Simulation summary

HSE06 predicts that Hf substituting for Bi in Ba2ScBiO6 [Fm-3m] (1 in 4) (remark: doubtful: it includes the strain energy of another functional's geometry) has a substitution energy E_sub of -6.44 eV.
HSE06 predicts that Zr-site Ta (next to 4 Mo and 9 Zr) in Zr5Mo [P4/mmm] (sublattice concentration 1/20) (remark: doubtful: the cells may differ in a second way, such as a distortion that only some of them made, so their differences needn't come from the stated change) has a substitution energy E_sub of -0.31 eV.
SevenNet-l3i5+D3(BJ) (machine-learned potential) predicts that Y substituting for Sr in Sr2ScBiO6 [P21/c] (1 in 8) has a substitution energy E_sub of -1.80 eV.
HSE06 predicts that O-site N (site 1 of 3) in SrGa2O4 [Ama2] (sublattice concentration 1/24) has a substitution energy E_sub of 5.11 eV.
MS-B86bl gives Cd-site Cu (site 2 of 2) in BeCd3O4 [Pmn2_1] (sublattice concentration 1/12) (remark: doubtful: it includes the strain energy of another functional's geometry) a substitution energy E_sub of 1.45 eV.
HSE06 predicts that In substituting for Ga in Y4PdAg2Ga [R-3m] (1 in 4) has a substitution energy E_sub of 0.12 eV.
r2SCAN gives Rh-site Fe in Y2IrRh [P4/mmm] (sublattice concentration 1/8) a substitution energy E_sub of 2.25 eV.
r2SCAN+rVV10 predicts that Ge-site Si in PdGeSe3 [C2/m] (sublattice concentration 1/6) has a substitution energy E_sub of -0.55 eV.